Computed values

r²SCAN run on aluminum tungsten oxide (Al2WO6) (P42/mnm) finished: cell volume = 173.2 Å³, number of atoms in the cell = 18
MS0 run on cesium potassium rubidium selenide (Cs2KRbSe6) (Cm) finished: cell volume = 736.6 Å³, number of formula units Z = 2
rVV10 run on BaMnF4 (barium manganese tetrafluoride) (Cmc21) finished: volume of the conventional unit cell = 384.0 Å³, number of atoms in the cell = 24
PBEsol run on lead zirconium titanium nitride (Pb2ZrTiN4) (P4mm) finished: conventional cell volume = 120.8 Å³, number of formula units Z = 1, volume per atom = 15.10 Å³
r2SCAN+U run on CdCrF6 (R-3) finished: unit cell volume (hexagonal axes) = 319.7 Å³, number of atoms in the cell = 24
r²SCAN run on Cd4Sb2Te (I4/mmm) finished: conventional cell volume (14 atoms) = 458.8 Å³
r²SCAN run on AgF3 (silver(III) fluoride) (R-3c) finished: unit cell volume (hexagonal axes) = 363.8 Å³, number of formula units Z = 6
PBEsol run on nickel vanadium oxide (NiVO4) (C2/m) (remark: doubtful) finished: volume of the conventional unit cell (Z = 4) = 256.8 Å³
MACE-MPA-0 (machine-learned potential) run on Ag2CoSn (P63/mmc) finished: cell volume = 141.6 Å³, number of formula units Z = 2, volume per atom = 17.70 Å³
SevenNet-l3i5 (machine-learned potential) run on Ti-Ru-Ni-Al compound TiRuNi3Al3 (Amm2) finished: unit-cell volume = 206.4 Å³, number of atoms in the cell = 16
PBEsol run on CuPt-ordered GaInAs2 (R3m) finished: cell volume (hexagonal axes) = 306.3 Å³, number of atoms in the cell = 12
r²SCAN run on ZnCd4SSeTe3 (Cm) finished: volume of the conventional unit cell = 604.6 Å³, number of atoms in the cell = 20, volume per atom = 30.23 Å³